DFT results

* Re₅TaTe₈ (space group P1, #1), temperature: 600, bands: hse06, doping: 19: Boltzmann transport at a constant relaxation time (r2SCAN's bands fitted to HSE06's, without spin-orbit coupling) Seebeck coefficient at 600 K and an electron concentration of 10¹⁹ cm⁻³ in the constant relaxation time approximation -464 μV/K, conductivity mass of electrons (n = 10¹⁹ cm⁻³, T = 600 K) 1.26 m_e, Nv*K* (n-type, 10¹⁹ cm⁻³, 600 K) 1.8, n-type PF_max (600 K, τ = 10 fs) 18.9 μW/(cm K²), (S²σ)_max for electron doping along the highest-PF axis (CRTA, τ = 10 fs, T = 600 K) 25.0 μW/(cm K²), best-to-worst-axis S²σ ratio at 600 K, at the electron concentration that maximises the best-axis S²σ 2.5